Computed values

TaVGe2 (space group Cmmm) by r²SCAN → unit cell volume 733.0 Å³, number of formula units Z 12, volume per atom 15.27 Å³
sodium cadmium iron fluoride (NaCdFe2F9) (space group C2/c, No. 15) by PBE+U → unit cell volume 675.5 Å³, number of atoms in the cell 52, volume per atom 12.99 Å³
ruthenium iridium oxide (RuIrO4) (space group I41md, No. 109) by r²SCAN → unit cell volume 253.0 Å³, number of atoms in the cell 24, volume per atom 10.54 Å³
Rb2CdF2Cl2 (space group I4/mmm) by PBEsol → unit cell volume (Z = 2) 327.9 Å³, volume per atom 23.42 Å³